According to r²SCAN, the sodium yttrium titanium selenide Na3Y2TiSe6 (P-3m1, #164) has a unit cell volume of 291.8 Å³ and a number of atoms in the cell of 12. At the r²SCAN level, the barium calcium sulfide Ba3CaS4 (Pmma, #51) shows a unit cell volume of 494.8 Å³, a number of formula units Z of 2 and a volume per atom of 30.93 Å³. According to r²SCAN, Re2LuBC (Cmcm, #63) has a unit cell volume of 263.4 Å³ and a number of formula units Z of 4. According to PET-OMAD-S (machine-learned potential), the hafnium rhodium germanide HfRhGe (P-62m, #189) has a unit cell volume (Z = 3) of 143.9 Å³. According to GFN1-xTB (tight binding), intermetallic Cu7Cd (Fm-3m, #225) has a unit cell volume of 464.3 Å³, a number of formula units Z of 4 and a volume per atom of 14.51 Å³. At the PBE+D3(BJ) level, InAuPCl (Pmn2_1, #31) shows a unit cell volume (8 atoms) of 177.8 Å³ and a volume per atom of 22.23 Å³. At the HSE level, intermetallic Ca4Mg2CoRh3 (C2, #5) (remark: doubtful) shows a unit cell volume (Z = 2) of 440.0 Å³. At the r2SCAN+rVV10 level, ThSe2I2 (P-1) shows a unit cell volume (Z = 2) of 371.7 Å³. According to PET-OMAD-S (machine-learned potential), intermetallic NiCuAl (Imm2, #44) has a unit cell volume (Z = 2) of 70.28 Å³ and a volume per atom of 11.71 Å³. At the PET-OMat-S (machine-learned potential) level, intermetallic LiAuSn2 (P-3m1, #164) shows a unit cell volume (4 atoms) of 93.23 Å³. At the r²SCAN level, rock-salt SrO (Fm-3m) shows a unit cell volume (8 atoms) of 137.4 Å³ and a volume per atom of 17.17 Å³. At the r²SCAN level, Sc5Zr3In4N4 (P3m1) shows a unit cell volume (Z = 1) of 276.3 Å³ and a volume per atom of 17.27 Å³. According to r²SCAN, the gallium aluminum nitride GaAl4N5 (P2_1, #4) has a unit cell volume of 212.0 Å³, a number of formula units Z of 2 and a volume per atom of 10.60 Å³. At the GGA-PBE level, HgCd3S3Se (P3m1) shows a unit cell volume of 217.8 Å³ and a number of formula units Z of 1. According to MACE-MPA-0 (machine-learned potential), HfAlPbLaO6 (F-43m, #216) has a unit cell volume of 504.7 Å³ and a number of formula units Z of 4. At the GGA-PBEsol level, the barium tin oxide BaSnO3 (R-3c, #167) shows a unit cell volume (hexagonal axes, Z = 6) of 420.4 Å³. According to r²SCAN, the copper osmium fluoride CuOsF6 (P-31c, #163) has a unit cell volume of 200.2 Å³, a number of atoms in the cell of 16 and a volume per atom of 12.51 Å³. According to MS-PBEl, intermetallic Sc3Rh2Pt (P4/mmm, #123) has a unit cell volume of 102.9 Å³ and a number of atoms in the cell of 6. According to GGA-PBEsol, CdSrBa2Ge4Si (Cm, #8) has a unit cell volume (18 atoms) of 466.1 Å³. According to PET-OMat-S (machine-learned potential), Sr4AsI5 (C2/m, #12) has a unit cell volume (Z = 2) of 871.8 Å³. At the EAM (force field) level, intermetallic FePd4Pt4 (C2/m, #12) shows a unit cell volume (Z = 2) of 258.2 Å³ and a volume per atom of 14.35 Å³. According to GGA-PBEsol, intermetallic FeCo4Ni2 (R3m, #160) has a unit cell volume (hexagonal axes, Z = 3) of 220.6 Å³ and a volume per atom of 10.50 Å³. At the GGA-PBEsol level, Ba4Mg4AsP3O2 (Amm2) shows a unit cell volume of 622.1 Å³ and a number of atoms in the cell of 28. According to r²SCAN, intermetallic Ba2Mg3Ag2 (C2/m, #12) has a unit cell volume of 426.7 Å³ and a number of formula units Z of 2.